First-principles data

Calculations on BaIn3Ge (I4mm) with r²SCAN yield a net moment of 0.00 μB per atom.
With HSE (25% exact exchange in Si, 33% in Ge) defect energies with mass action, we obtain for Si:Ga,Sn grown at 1200 °C with [Ga] = 10^19.97 cm⁻³ and [Sn] = 10^20.7 cm⁻³ a log10 of the holes per cm³ of 19.97, a log10 of the compensating charge per cm³ of 14.31, a log10 of the solubility per cm³ of 20.07 and a supersaturation of 0.0893 eV.